Computed values

r2SCAN+rVV10 with HSE06 band edges run on Pt3Sn(111)/Al2O3(11−20) (corundum structure) interface finished: n-type Schottky barrier height = 3.83 eV
r2SCAN+rVV10 with HSE06 band edges run on RuB2(100)/InS(010) stack, lattice match 2 (remark: this method failed a lab check: a barrier's change between two metals on one substrate) finished: n-type Schottky barrier height = 0.631 eV, p-type Schottky barrier height = 1.26 eV
r2SCAN with HSE06 band edges run on PdCu3 on 4H-SiC(000-1) (remark: this method failed its lab check) finished: n-type Schottky barrier height = 1.40 eV, p-type Schottky barrier height = 1.74 eV
r2SCAN+rVV10 with HSE06 band edges run on Rh(111) on LiF(110) (rock salt structure) finished: n-type Schottky barrier height = 6.27 eV
r2SCAN with HSE06 band edges run on NbS on Ge(111) (remark: this method failed its lab check) finished: n-type Schottky barrier height = 0.25 eV, p-type Schottky barrier height = 0.40 eV
r2SCAN+rVV10 with HSE06 band edges run on TiGe2(111)/LaCuOSe(102) stack (remark: this method failed a lab check: a barrier's change between two metals on one substrate) finished: n-type Schottky barrier height = 1.87 eV, p-type Schottky barrier height = 0.75 eV
r2SCAN+rVV10 with HSE06 band edges run on Pt(111)/In2O3(110) (bixbyite structure) interface finished: n-type Schottky barrier height = 0.21 eV
r2SCAN with HSE06 band edges run on Na on a ZnO(0001) substrate (remark: this method failed its lab check) finished: n-type Schottky barrier height = -0.71 eV, p-type Schottky barrier height = 3.20 eV
r2SCAN+rVV10 with HSE06 band edges run on 1L GeS supported on Ti(0001) (remark: the sheet didn't stay whole; this method failed a lab check: a barrier's change between two contacts, against spectra) finished: n-type Schottky barrier height = 1.39 eV, p-type Schottky barrier height = 1.01 eV
r2SCAN with HSE06 band edges run on NbB2 on a Si(110) substrate (remark: this method failed its lab check) finished: n-type Schottky barrier height = 0.49 eV, p-type Schottky barrier height = 0.62 eV
r2SCAN with HSE06 band edges run on Ta3Au on a Si(110) substrate (remark: this method failed its lab check) finished: n-type Schottky barrier height = 0.36 eV, p-type Schottky barrier height = 0.76 eV
r2SCAN+rVV10 with HSE06 band edges run on Mo(100)/Ba2ZrO4(001) stack (remark: this method failed a lab check: a barrier's change between two metals on one substrate) finished: n-type Schottky barrier height = 0.50 eV, p-type Schottky barrier height = 4.11 eV
r2SCAN+rVV10 with HSE06 band edges run on Y5Ge3(0001)/WSe2(0001) stack (remark: this method failed a lab check: a barrier's change between two metals on one substrate) finished: n-type Schottky barrier height = 0.40 eV, p-type Schottky barrier height = 1.02 eV
r2SCAN with hybrid band edges run on a-Hf0.6P0.4O2.2 deposited on Si (remark: a learned potential made the glass; this method failed its lab check) finished: conduction band offset (CBO, the insulator minus the semiconductor) = 2.097 eV, valence band offset (VBO, barrier for holes from the semiconductor into the insulator) = 4.358 eV
r2SCAN with HSE06 band edges run on AuAl2 on an InP(100) substrate (remark: this method failed a lab check: a barrier's change between two contacts on one III–V crystal; this method failed a lab check: a barrier's change between two nitrides or other such compounds on Si or Ge) finished: n-type Schottky barrier height = 0.40 eV, p-type Schottky barrier height = 0.94 eV
r2SCAN+rVV10 with HSE06 band edges run on tetragonal MoO2(100)/monoclinic ZrO2(110) stack (remark: this method failed a lab check: a barrier's change between two metals on one substrate) finished: n-type Schottky barrier height = 2.75 eV, p-type Schottky barrier height = 2.45 eV